r2SCAN predicts that HfCrIr2 (space group P4/mmm) has a bare Drude plasma energy of 4.59 eV, a minimum unscreened plasma energy over polarizations of 4.04 eV, a lowest plasmon energy of 13.96 eV, a solar absorptance of an opaque sample of 44 %, a daylight transmission at 10 nm thickness of 22 % and a width of the hyperbolic region of 0.00 eV. HSE06 gives HfTiCo2Cu2Al2 (space group P-4m2) a DOS near EF (about ±0.4 eV) of 0.561 states/eV per atom. PBEsol gives Ag6InSn (space group Fm-3m) (remark: without LO-TO splitting) a highest Γ-point phonon frequency of 164 1/cm. r2SCAN gives G-phase Nb6Fe16Si7 (space group Fm-3m) a modulus of rigidity (G) of 87.5 GPa, a Young's modulus (Y) of 226 GPa, a Poisson's coefficient ν of 0.29, a mass per unit volume of 7.43 g/cm³, a bulk modulus −V(∂P/∂V) of 181 GPa and a universal anisotropy index A^U of 0.05. HSEsol predicts that Ga2AlAs3 (space group Cmc21) has a total magnetic moment per atom of 0.0 μB/atom. r2SCAN predicts that MgHfAgAu (space group F-43m) has a L* of 72, a color coordinate a* of 2, a CIELAB yellow-blue coordinate b* of 7 and a colour coordinate C* (CIELAB) of 8. r2SCAN gives ε-NiIn (temp. 300 K) a heat-carrier mean free path (median) of 15 nm, a median velocity of the phonons responsible for heat conduction of 2.1 km s⁻¹ and a median phonon lifetime (heat-carrying modes) of 7.6 ps. B3LYP gives cubic perovskite TlMnCl3 (space group Pm-3m) a ΔHf of -1.5 eV atom⁻¹. HSE06 predicts that VRe2O9 (space group Cmc21) has a magnitude of the largest V magnetic moment within atomic spheres of 0.68 Bohr magnetons and a magnitude of the largest O magnetic moment within atomic spheres of 0.13 Bohr magnetons. r2SCAN+rVV10 gives Ba6As3N (space group R-3) a basal-plane hole effective mass of 11 m0 and a mh* along c of 18 m0. r2SCAN predicts that the (100) face of Li2ZrO3 (space group Cmmm) (film 10.5 angstroms in thickness) has a surface ionization energy of 5.2 eV. r2SCAN gives vacancy-mediated Sn diffusion on the Hf sublattice in polar orthorhombic HfO2 (4- charge state) (remark: The r2SCAN search in the smaller supercell gave a path whose top lies 0.5 eV above this path's highest saddle in that same cell; The r2SCAN search in 96 sites also met a path whose top is at only about 2.2 eV) a migration energy (Em) parallel to [0 0 1] of 2.45 eV, a peak energy of the highest guest-atom jump of 2.45 eV, an upper-bound migration energy Em parallel to the (0 1 0) plane of 2.65 eV and an upper-bound migration barrier for 3D percolation of 4.01 eV. Boltzmann equation in PET-MAD, on a structure that the potential relaxed and DFT didn't gives PtS (space group P42/mmc) (temperature: 300) an isotropic average of the lattice thermal conductivity κl at 300 K from MLP-based BTE calculations of 59.73 W/(m K), a lattice contribution to the thermal conductivity at 300 K, maximum over all directions (Boltzmann transport, machine-learnt potential) of 62.40 W/(m K), a MLIP-BTE phonon thermal conductivity at 300 K, minimised over all directions of 54.38 W/(m K), a ratio of maximum to minimum directional lattice thermal conductivity at 300 K from the Boltzmann transport equation with a machine learning interatomic potential of 1.15, a direction-averaged LTC in the isotopically pure limit at 300 K (MLP-based phonon BTE) of 61.97 W/(m K) and an average phonon linewidth as a percentage of frequency at 300 K from a BTE calculation with a machine learning potential (MLP) of 0.28 %. HSE06 gives FrSb(PO4)2 (space group P-3) a computed smallest direct gap of 5.35 eV, a computed SOC-corrected band gap of 5.12 eV and a computed spin-orbit-corrected direct band-gap energy of 5.28 eV. r2SCAN+rVV10 gives Fr3Ag2Br7 (space group I4/mmm) a σ_abs/V for a small spherical nanoparticle in water at λ = 400–700 nm of 6.7 μm²/μm³ and a σ_abs/V for a small spherical nanoparticle in water at λ = 700–1350 nm of 29 μm²/μm³. r2SCAN gives the (11-22) face of CaCoIO6 (space group P312) (ISPIN = 1) a surface energy per unit area of 1.2 J m⁻². rev-vdW-DF2 predicts that Hf2TiSiO8 (space group P2/m) has a hole effective mass (harmonic mean over directions) of 1.896 m0. r2SCAN with HSE06 band edges gives Sc vacancy in Sc4In2O9 (space group P-3c1) (site 4d at 1/3 2/3 0.31) a charge-state transition level (3+/2+) referenced to the VBM of 0.56 eV, a charge-state transition level (3+/2+) under the CBM of 4.87 eV, a charge-state transition level (2+/+) referenced to the VBM of 1.22 eV, a charge-state transition level (2+/+) under the CBM of 4.20 eV, a charge-state transition level (2-/3-) referenced to the VBM of 1.88 eV and a charge-state transition level (2-/3-) under the CBM of 3.55 eV. r2SCAN gives the (01-12) face of LiTaF6 (space group R-3) (top layer F, then 2 F, from the bulk band edges) a surface ionization energy of 10.9 eV. HSE06 gives Co2F5 (space group Cc) a computed smallest direct gap of 2.08 eV. r2SCAN with HSE06 band edges predicts that a S vacancy in AgGaGeS4 (space group I-4) has a charge-state transition level (2+/0) referenced to the VBM of 0.79 eV, a charge-state transition level (2+/0) under the CBM of 2.28 eV, a charge-state transition level (0/-) referenced to the VBM of 1.88 eV, a charge-state transition level (0/-) under the CBM of 1.19 eV, a charge-state transition level (-/2-) referenced to the VBM of 2.52 eV and a charge-state transition level (-/2-) under the CBM of 0.55 eV. r2SCAN gives KFeTiS3 (space group Cmcm) an EFG Vzz (Ti) of -1.64 ×10²¹ V/m², a (Vxx − Vyy)/Vzz at the Ti site of 0.61, a Ti quadrupolar coupling constant CQ (absolute value) of 9.80 MHz and a maximum titanium nuclear quadrupole resonance (NQR) frequency of 2.02 MHz. HISS gives Y3MnAl3SiGe (space group P-6) (no spin) a computed VBM–CBM gap of 0.0 eV. r2SCAN gives Er2Ru3Si5 (space group Ibam) a L* of 72, a color coordinate a* of 1, a CIELAB yellow-blue coordinate b* of 0.00 and a colour coordinate C* (CIELAB) of 1.